Computed values

* trigonal Ag3ZnAl6 in P-3m1: r²SCAN width of hyperbolic range 0.00 eV, mean interband ε2 from 800 to 2500 nm 94
* monoclinic BaRh3As2 in C2/m: r²SCAN width of hyperbolic range 0.00 eV, mean interband ε2 from 800 to 2500 nm 36
* CaY2Au3In3 in Amm2: r²SCAN width of hyperbolic range 0.13 eV, mean interband ε2 from 800 to 2500 nm 28
* orthorhombic Y2NiIr2 in Immm: r²SCAN width of hyperbolic range 0.00 eV, mean interband ε2 from 800 to 2500 nm 38
* tetragonal BaMgZn2Al in I-4m2: r²SCAN width of hyperbolic range 0.00 eV, mean interband ε2 from 800 to 2500 nm 32
* tetragonal CaY3Si8 in P-4m2: r²SCAN width of hyperbolic range 0.00 eV, mean interband ε2 from 800 to 2500 nm 33
* MgPd4Al3 in P4/mmm: r²SCAN width of hyperbolic range 0.00 eV, mean interband ε2 from 800 to 2500 nm 6.2
* monoclinic Sn4BiSbTe2 in P2/m: r²SCAN+rVV10 width of hyperbolic range 0.00 eV, mean interband ε2 from 800 to 2500 nm 41
* orthorhombic SrPdSnSb in Cmcm: r²SCAN+rVV10 width of hyperbolic range 0.00 eV, mean interband ε2 from 800 to 2500 nm 29
* monoclinic Mg2InGa3 in C2/c: r²SCAN width of hyperbolic range 0.00 eV, mean interband ε2 from 800 to 2500 nm 105
* rhombohedral Mg2Ni3Sb in R-3m: r²SCAN width of hyperbolic range 0.00 eV, mean interband ε2 from 800 to 2500 nm 38
* orthorhombic La2RhCu in Amm2: r²SCAN width of hyperbolic range 0.00 eV, mean interband ε2 from 800 to 2500 nm 31
* tetragonal ScZr2Ru in P4mm: r²SCAN width of hyperbolic range 0.00 eV, mean interband ε2 from 800 to 2500 nm 49
* orthorhombic CrFe2Zn in Cmm2: r²SCAN width of hyperbolic range 0.00 eV, mean interband ε2 from 800 to 2500 nm 50
* monoclinic Sc6SbSe2S3 in C2/m: r²SCAN width of hyperbolic range 0.48 eV, mean interband ε2 from 800 to 2500 nm 20
* orthorhombic LaPd5Ga7 in Imm2: r²SCAN width of hyperbolic range 0.00 eV, mean interband ε2 from 800 to 2500 nm 53
* orthorhombic Zr2AuAl in Pmmm: r²SCAN width of hyperbolic range 0.00 eV, mean interband ε2 from 800 to 2500 nm 30
* tetragonal FeCuAl2 in P4/mmm: r²SCAN width of hyperbolic range 0.16 eV, mean interband ε2 from 800 to 2500 nm 22
* orthorhombic SrZn7Al5 in Imm2: r²SCAN width of hyperbolic range 0.00 eV, mean interband ε2 from 800 to 2500 nm 78
* Sc5Au3 in P63/mcm: r²SCAN width of hyperbolic range 0.00 eV, mean interband ε2 from 800 to 2500 nm 39
* orthorhombic Sc3Au2Zn2 in Cmmm: r²SCAN width of hyperbolic range 0.00 eV, mean interband ε2 from 800 to 2500 nm 36
* orthorhombic Mg2Pt3In in Cmmm: r²SCAN width of hyperbolic range 0.00 eV, mean interband ε2 from 800 to 2500 nm 23
* tetragonal Ti3WRh2 in P4/mmm: r²SCAN width of hyperbolic range 0.00 eV, mean interband ε2 from 800 to 2500 nm 49
* Fe4CoPtSi2 in P-4m2: r²SCAN width of hyperbolic range 0.00 eV, mean interband ε2 from 800 to 2500 nm 18
* orthorhombic Sr5LaIn6 in Cmmm: r²SCAN width of hyperbolic range 0.00 eV, mean interband ε2 from 800 to 2500 nm 24